DFT results

Within r2SCAN meta-GGA, monoclinic NiRh6Pd (C2/m) is found to have a net magnetisation per formula unit of 2.77 μB.

orthorhombic Ca2Co3Rh2B4 (Fmmm) was studied in r2SCAN meta-GGA, where its magnetic moment per formula unit equals 0.00 μB.

Within PBE0, FeSi-type RuSi (P213) is found to have a total spin moment of 0.00 μB/formula unit.

Within r²SCAN+rVV10, CsBaTa3Ru8In2Sn5 (Pmm2) (remark: the magnetic order is undecided) is found to have a magnetic moment of 0.89 μB per formula unit.

Within PBE+U, La4MnOS6 (P63mc) (remark: not the ground state) is found to have a magnetic moment of 5.00 μB per formula unit.

tetragonal Ni3Cd (I4/mmm) was studied in SCAN (remark: another spin order may be lower), where its net moment equals 1.56 μB/formula unit.

Within r²SCAN+rVV10, monoclinic Sc4GeTe4 (C2/m) is found to have a magnetic moment of 0.00 μB/formula unit.

Within r2SCAN meta-GGA, Cd4N2Te (R3) is found to have a total spin moment of 0.00 μB per formula unit.

monoclinic La2GdAcO6 (Pm) was studied in r2SCAN meta-GGA, where its magnetic moment equals 0.00 μB/formula unit.

Within BLYP, tetragonal Hf4MnFe3 (P4/mmm) is found to have a total spin moment per formula unit of 0.00 μB.

Within HSE06+D3, monoclinic CdGa2Se2S2 (C2) is found to have a magnetic moment of 0.00 μB per formula unit.

Within rMS-RPBEl, ScTiCo2 (P4/mmm) is found to have a net magnetic moment of 1.17 μB/formula unit.

orthorhombic Ti4FeN2 (Cmcm) was studied in r2SCAN meta-GGA, where its net magnetic moment equals 0.00 μB per formula unit.

monoclinic K2Ge2Se5 (C2/c) was studied in r²SCAN+rVV10, where its net moment per formula unit equals 0.00 μB.

Within DFT (PBEsol), MnLa2C2 (I4/mmm) (remark: another spin order may be lower) is found to have a total spin moment of 1.44 μB/formula unit.

Rb4NiMn2O6 (C2/m) was studied in PBE+U, where its magnetic moment equals 0.00 μB per formula unit.

tetragonal Ba2OTe (I4/mcm) was studied in r²SCAN+rVV10, where its magnetic moment per formula unit equals 0.00 μB.

hexagonal TaMoSe4 (P-6m2) was studied in r2SCAN meta-GGA, where its total magnetic moment equals 0.76 μB/formula unit.

Within r2SCAN meta-GGA, rhombohedral BaSr2PbF8 (R-3m) is found to have a total spin moment of 0.00 μB per formula unit.

Within r2SCAN meta-GGA, tetragonal Y2TiGe2 (P4/mbm) is found to have a magnetic moment of 0.00 μB per formula unit.

Nb3V2Ni13 (Cmmm) was studied in DFT (PBE), where its magnetic moment per formula unit equals 0.00 μB.

Within r²SCAN+rVV10, orthorhombic Li2Ge2S5 (Pmm2) is found to have a total magnetic moment of 0.00 μB per formula unit.

Pb2RuSnO6 (P4/mmm) was studied in DFT (PBE) (remark: another spin order may be lower), where its magnetic moment equals 1.53 μB/formula unit.

Within optPBE-vdW, cubic MnPd2Pb (Fm-3m) is found to have a magnetic moment per formula unit of 4.39 μB.